{"formula": "NaEuSn", "sg": "P63mc", "xc": "PBE+U", "unit-cell volume (Z = 8) [Å³]": 767.8}
{"formula": "CsGdHgSe₃", "sg": "Cmcm", "xc": "r2SCANh", "cell volume V (24 atoms) [Å³]": 775.2}
{"formula": "Y₂In₂AlN₅", "sg": "R3̄m", "xc": "PET-OMat-S (machine-learned potential)", "unit-cell volume (hexagonal axes) [Å³]": 383.5, "number of atoms in the cell": 30}
{"formula": "Ca₂Sc₃Se₆", "sg": "C2/m", "xc": "DFT-LDA", "cell volume V (22 atoms) [Å³]": 500.5}
{"formula": "C₃H₄O₂Se", "sg": "P1̄", "xc": "r2SCAN+rVV10", "unit cell volume [Å³]": 238.4, "number of formula units Z": 2}
{"formula": "AgCu4Al5", "sg": "C2/m", "xc": "PBE+D3(BJ)", "cell volume V (20 atoms) [Å³]": 287.1}
{"formula": "Li6NBr3", "sg": "Fm-3m", "xc": "HSE06 hybrid DFT", "conventional cell volume [Å³]": 717.2, "number of formula units Z": 4, "volume per atom [Å³]": 17.93}
{"formula": "Sr₂TiPbO₆", "sg": "P4/mmm", "xc": "MACE-MPA-0 (machine-learned potential)", "unit cell volume [Å³]": 139.3, "number of atoms in the cell": 10, "volume per atom [Å³]": 13.93}
{"formula": "NaCl-type SnTe", "xc": "PET-OMAD-S (machine-learned potential)", "cell volume V (8 atoms) [Å³]": 247.8}
{"formula": "Cs₂Hg₃Se₄", "sg": "Ibam", "xc": "r2SCAN+rVV10", "cell volume (36 atoms) [Å³]": 1155}
{"formula": "monoclinic TaNi₃", "xc": "r2SCAN+rVV10", "unit cell volume [Å³]": 190.1, "number of atoms in the cell": 16}
{"formula": "Na₄MgCr₃O₁₂", "sg": "Cc", "xc": "r2SCAN meta-GGA", "cell volume [Å³]": 1043, "number of atoms in the cell": 80}
{"formula": "Ca₃PBr₃", "sg": "Pm3̄m", "xc": "PET-OMAD-S (machine-learned potential)", "volume of the unit cell [Å³]": 195.0, "number of formula units Z": 1, "volume per atom [Å³]": 27.86}
{"formula": "orthorhombic Ag2SO4", "sg": "Fddd", "xc": "GGA-PBEsol", "unit cell volume [Å³]": 758.8, "number of formula units Z": 8}
{"formula": "SrLa₂Ga₃", "sg": "P4/mmm", "xc": "vdW-DF3-opt1", "unit cell volume (6 atoms) [Å³]": 159.2, "volume per atom [Å³]": 26.53}
{"formula": "K₂ZnCl₂Br₂", "sg": "I4/mmm", "xc": "LDA+U", "volume of the conventional unit cell (14 atoms) [Å³]": 351.3}